- VMnB3 [Cmcm]: r²SCAN cell volume 160.2 Å³, number of formula units Z 4
- tetragonal Ni-Pd-Sn compound NiPd₆Sn [P4/mmm]: PBEsol cell volume (8 atoms) 117.4 Å³